formula & space group & case & method & surface ionization energy [eV] \\
\hline
(010)-oriented double perovskite Ca$_2$CrTaO$_6$ surface & - & terminated by 2 O over Ca, from the bulk band edges & r²SCAN+U & 5.87 \\
(111)-oriented La$_5$Si$_3$N$_9$ surface & Cmce & terminated by N over N (out of SiN), Si, a half-occupied layer of N, Si (out of SiN), LaN, N, N and La, from the bulk band edges & r²SCAN & 4.01 \\
CaV4O11 & C2/m & (100) surface & r²SCAN & 8.65 \\
Sr2Pt(OH)8 & P21/c & (100) surface, ending in H over O, H and O, from the bulk band edges & HSE06 & 6.21 \\
(112)-oriented scheelite-type AgTcO$_4$ surface & I4$_1$/a & terminated by O over O, O and O, from the bulk band edges & r²SCAN & 7.33 \\
In$_2$O(PO$_4$) & P$\bar{1}$ & (01$\bar{1}$) facet, terminated by O over O and In, from the bulk band edges & r²SCAN & 7.41 \\
(201)-oriented Al$_6$TeO$_{12}$ surface & C2/m & - & r²SCAN & 7.99 \\
(100)-oriented tetragonal TlS surface & I4/mcm & 7.7 Å thick & LDA & 5.94 \\
CsH3P2O6 & P-1 & (110) surface, ending in P over CsO, from the bulk band edges & HSE06 & 6.92 \\
Li2MgCl4 & P4122 & (110) surface & r²SCAN+rVV10 & 7.65 \\
LaTiF7 & P21/c & (100) surface, ending in F over TiF4, from the bulk band edges & r²SCAN & 10.22 \\
(011)-oriented Ag$_2$PdO$_2$ surface & Immm & terminated by Ag over O, from the bulk band edges & HSE06 & 6.06 \\
(010)-oriented BaPd$_2$Se$_4$ surface & P2$_1$/m & terminated by a half-occupied layer of PdSe$_2$ over BaPdSe$_2$, from the bulk band edges & HSE06 & 5.65 \\
(010)-oriented CuCdAlS$_3$ surface & Cm & 3.8 Å thick & r²SCAN+D3(BJ)-ATM & 5.45 \\
(001)-oriented ordered CdSb$_{0.25}$P$_{0.75}$ surface & P2$_1$ & - & r²SCAN+rVV10 & 4.64 \\
(110)-oriented MgSb$_2$O$_4$ surface & P4$_2$/mbc & - & r²SCAN & 6.26 \\
(001)-oriented Ag$_2$MgSnS$_4$ surface & P$\bar{4}$2m & - & r²SCAN & 5.52 \\
(110)-oriented Sr$_2$Mn$_2$SnO$_8$ surface & C2/m & 5.2 Å thick & r²SCAN & 4.61 \\
(100)-oriented Ba$_2$HgSbBi surface & Cmc2$_1$ & 9.8 Å thick & r²SCAN & 3.76 \\
(101)-oriented Cs$_2$WO$_4$ surface & Pnma & terminated by 2 O over Cs, from the bulk band edges & HSE06 & 6.99 \\
(041)-oriented BaVN$_2$ surface & Cmce & terminated by Ba over a half-occupied layer of N and 2 N, from the bulk band edges & r²SCAN & 1.95 \\
(100)-oriented fluoro-tremolite Ca$_2$Mg$_5$Si$_8$O$_{22}$F$_2$ surface & - & terminated by 2 O over 5 O, 4 Si and 4 O, from the bulk band edges & HSE06 & 10.35 \\
(100)-oriented GaAl$_2$BN$_4$ surface & I$\bar{4}$ & 4.2 Å thick & r²SCAN+D3(BJ)-ATM & 5.46 \\
(010)-oriented C$_{30}$H$_{28}$CuN$_8$O$_6$S$_2$ surface & P$\bar{1}$ & terminated by S over H, from the bulk band edges & HSE06 & 6.57 \\